Calculated properties

According to r2SCAN, PbS₂ (space group #140) has a mean ε∞ of 11.80.
According to r2SCAN+rVV10, HgSiSe₃ (space group #2) has a mh* (7° from c) of 0.50 mₑ, a m*h (18° off [110]) of 1.9 mₑ and a m*h (7° off [11̄0]) of 8.7 mₑ.
At the r2SCAN level, HgMoO4 (space group C2/c) (at 600 K) shows a phonon thermal conductivity in the a direction inside one 100 nm grain of 2.0 W/m·K, a b-axis lattice thermal conductivity of a single 100 nm grain of 0.82 W/m·K and a c-axis κph within one 100 nm crystallite of 1.6 W/m·K.
According to r2SCAN with HSE06 band edges, a substitutional arsenic impurity at the silicon site (As_Si) in orthorhombic BaSi₂O₅ has a transition level (-/+) above Ev of 3.69 eV and a transition level (-/+) below Ec of 2.91 eV.
According to r2SCAN+rVV10, C15H18O2S (space group P21) has a mean Bader atomic volume of carbon of 10.0 Å3, a mean Bader atomic volume of hydrogen of 6.5 Å3, a mean Bader atomic volume of oxygen of 15.3 Å3 and a mean Bader atomic volume of sulfur of 25.5 Å3.
At the r2SCAN+rVV10 level, C₈H₅KO₄ (space group #29) (remark: without LO-TO splitting) shows a highest-frequency Γ mode without LO–TO splitting of 3198 1/cm.
According to SCAN+rVV10, a neutral O vacancy (site 4 of 8) in LaAlTa2O8 (space group Cm) (48-atom cell, from the pure elements) (remark: doubtful: it includes the strain energy of another functional's geometry) has a formation enthalpy of 7.22 eV.
According to r2SCAN, CuMnFeS4 (space group P4122) has a Drude plasma frequency of 0.32 eV, a √⟨v_F²⟩ of 1.28 ×10⁵ m/s, an electrical resistivity times electron MFP of 677 ×10⁻¹⁶ Ω m², a smallest principal plasma frequency of 0.28 eV, a plasma frequency along the direction where it is highest of 0.33 eV and an electrical resistivity times electron mean free path (ρ·λ) for transport along the best axis of 625 ×10⁻¹⁶ Ω m².
According to r2SCAN+rVV10 with HSE06 band edges, Cd vacancy in MgCdTe2 (space group Cm) (site 2a at 0.75 0 0.25) has a double acceptor level (2-/-) above Ev of 1.18 eV and a double acceptor level (2-/-) below Ec of 1.20 eV.
According to r2SCAN+SOC, hole carriers in Cu₂MgSnSe₄ (space group #121) (remark: The undoped crystal's own electrons and holes change the coefficient by 10 μV/K or more up to 10¹⁸ per cm³ at 300 K, up to 10¹⁹ at 600 K and up to 10²⁰ at 900 K, and the second set's often at heavier doping and lower temperature too. Those values, of which some even have their sign reversed, hang on the gap, and on giving electrons and holes the same relaxation time. r2SCAN usually makes a gap too narrow. HSE06 gives these bands a gap of 0.91 eV) has a thermoelectric power (TEP) at room temperature with doping of 1e+18 per cubic centimetre of 453 μV K⁻¹, a thermoelectric power (TEP) at room temperature with doping of 1e+19 per cubic centimetre of 354 μV K⁻¹, a thermoelectric power (TEP) at room temperature with doping of 1e+20 per cubic centimetre of 184 μV K⁻¹ and a thermoelectric power (TEP) at room temperature with doping of 1e+21 per cubic centimetre of 73 μV K⁻¹.
According to r2SCAN+SOC, electron carriers in CaHPO₄·2H₂O (space group #9) has a (PF/τ)_max (300 K) of 3.0 ×10¹⁰ W/(m K² s), a (PF/τ)_max (600 K) of 8.3 ×10¹⁰ W/(m K² s) and a (PF/τ)_max (900 K) of 15 ×10¹⁰ W/(m K² s).
According to r2SCAN+rVV10 shifted to the HSE06 gap, Rb2TlInSe4 (space group I-4) has a calculated excess of the optical onset over the energy gap of 0.09 eV, a direct-transition absorption onset at α = 10 × 10⁴ cm⁻¹ of 2.61 eV, a 589 nm absorption coefficient due to k-conserving transitions of 2.3 per μm and an ideal solar cell efficiency for a 0.5 μm thick absorber with direct absorption only of 25.5 %.
At the HSE06 level, interstitial tungsten (Wᵢ) in monoclinic WO₃ (space group #14) shows a transition level (3+/6+) above Ev of 2.75 eV and a transition level (3+/6+) below Ec of 0.15 eV.
According to r2SCAN+rVV10 with HSE06 band edges, Zr on Sn's site in ZrSnS3 (space group Pnma) (in the growth that favours it most) (remark: further charges may be stable) has an energy of defect formation with the Fermi level at the gap centre of 1.11 eV.
At the MS0 level, SnS₂ (space group #4) shows an average volume per atom of 30.5 Å³ per atom.
According to r2SCAN, NiSbF (space group #59) has a lightness in the CIE L*a*b* color space of 75, an a* value of -1, a CIELAB yellow-blue coordinate b* of 1 and a chroma (C*ab) of 1.
According to r2SCAN, TiNb₄Mn₅ (space group #123) has a phonon energy ħω below which 50% of the resistivity ρ(77 K) arises of 19 meV.
At the r2SCAN level, Mg₃NiAl₃Ge₂ (space group #189) shows a shear modulus G of 51.1 GPa, a Young's modulus of elasticity of 127 GPa, a Poisson's ratio ν of 0.24, a density of 3.93 g/cm3, a bulk modulus under hydrostatic loading of 82.9 GPa and a universal anisotropy index A^U of 0.04.
At the r2SCAN level, LiFeBr₄ (space group #82) shows a net magnetization of 0.83 Bohr magnetons per atom.
According to r2SCAN, NaErSe₂ (space group #166) (at T = 300 K) has a phonon frequency below which 50% of the heat is carried of 64 1/cm and a phonon frequency below which 90% of the heat is carried of 139 1/cm.
According to r2SCAN, EuPdGe (space group #14) has a d ln μ/d ln V of the magnetic moment μ of 0.05 and a bulk modulus under hydrostatic loading of 53.7 GPa.
At the HSE06 level, NaGeF2Br (space group P21/m) shows an effective mass of electrons of 0.75 mₑ.
At the r2SCAN+rVV10 level, RuAl(100) (Pm3̄m) deposited on TiAlN₂(001) (P4/mmm) [rock salt (100)] shows a W_sep of 6.47 J m⁻², a shortest distance across the interface of 2.12 Å and a Φ(RuAl) − Φ(TiAlN₂) of 2.68 eV.
At the r2SCAN+U level, LiMn₂(P₂O₇)₂ (space group #1) shows a m*h (6° off [11̄0]) of 2.3 mₑ and a m*h (20° off [110]) of 4.0 mₑ.
According to r2SCAN, Y₂Pd₃AuGe₄ (space group #115) has an imaginary part of the interband dielectric function at 0.5 eV of 45, an imaginary part of the interband dielectric function at 0.75 eV of 30, an imaginary part of the interband dielectric function at 1 eV of 24, an imaginary part of the interband dielectric function at 1.25 eV of 23, an imaginary part of the interband dielectric function at 1.5 eV of 20 and an imaginary part of the interband dielectric function at 2 eV of 12.
At the r2SCAN level, Y4Ru3Ga (space group P4/mmm) shows a real part of the dielectric function at 633 nm of -3.6 and an optical dielectric constant (imaginary part, 633 nm) of 16.
According to HSE03, KErS₂ (space group #194) has an effective mass of electrons of 0.55 mₑ.
According to r2SCAN+rVV10, AgTiF6 (space group P4/m) has a largest site-resolved magnetic moment of 0.38 Bohr magnetons, a μ_0M_s of 0.00 T and an energy advantage of parallel spin alignment over the best alternative arrangement of -35 meV per magnetic atom.
At the r2SCAN level, YIn(PO₄)₂ (space group #119) shows a static k value of 9.3.
At the r2SCAN level, CaPt2SnSi (space group P4/nmm) shows a DOS at EF with SOC of 0.40 per eV per atom.
According to GLLB-SC, Mg₂ZnO₃ (space group #71) (applied [010]–[100] shear of +1.2%) has a calculated min. direct gap of 5.851 eV.
At the r2SCAN level, ZrGeO₄ (space group #88) (biaxially strained by +1.5% in the (001) plane) shows a lowest zone-centre optic mode frequency (negative when imaginary) of 170.4 1/cm, an average ε∞ of 4.578, a directionally averaged long-wavelength refractive index of 2.140 and a signed birefringence (nε − nω) of -0.065.